{"compound": "HfGeN2", "space_group": "R3m", "method": "DFT-HSE06", "calculated bandgap [eV]": 1.07}
{"compound": "Ca2CdP2", "space_group": "Cmc21", "method": "r²SCAN, of the electrons alone, at long wavelengths", "optical index n": 2.884, "birefringence Δn": 0.056}
{"compound": "Li2KSb", "space_group": "Pmmn", "method": "DFT-HSE06", "heat of formation [eV per atom]": -0.66}
{"compound": "In3Ag2", "space_group": "P-3m1", "method": "MACE-MPA-0 (machine-learned potential)", "G_VRH [GPa]": 5.54, "Hill-averaged Young's modulus [GPa]": 15.96, "single-crystal elastic constant C11 [GPa]": 55.79, "single-crystal elastic constant C12 [GPa]": 45.72, "single-crystal elastic constant C13 [GPa]": 38.53, "single-crystal elastic constant C33 [GPa]": 54.61}
{"compound": "lithium carbodiimide (Li2CN2)", "space_group": "I4/mmm", "method": "DFT-HSE06", "calculated bandgap [eV]": 4.93}
{"compound": "HgCuSe2", "space_group": "P-4m2", "method": "DFT-r2SCAN", "mean atomic volume [Å³/atom]": 24.3}
{"compound": "GeSO3F4", "space_group": "C2", "method": "DFT-r2SCAN", "density [g/cc]": 2.94, "energy above the convex hull of competing phases [meV/atom]": -19, "atomization energy per atom [eV per atom]": 4.04}
{"compound": "Ni2ScSi2", "space_group": "I4/mmm", "method": "DFT-PBEsol", "bulk elastic modulus [GPa]": 156}
{"compound": "W2ZrHfN4", "space_group": "I-4m2", "method": "DFT-PBEsol", "remark": "without LO-TO splitting", "top zone-centre optical mode [cm-1]": 592}
{"compound": "ReTaY2N6", "space_group": "Pc", "method": "DFT-r2SCAN", "heat of formation [eV per atom]": -1.18}
{"compound": "RbSnCl3", "space_group": "P21/c", "method": "r²SCAN+rVV10", "net magnetization [μ_B/atom]": 0.00}
{"compound": "zinc-blende mercuric sulfide", "method": "DFT-PBEsol", "remark": "doubtful", "average linear thermal expansion coefficient at 300 K [×10⁻⁶ K⁻¹]": 2.855, "expt.": "linear thermal expansion coefficient = 7.7 10⁻⁶/K (zincblende, 300 K)"}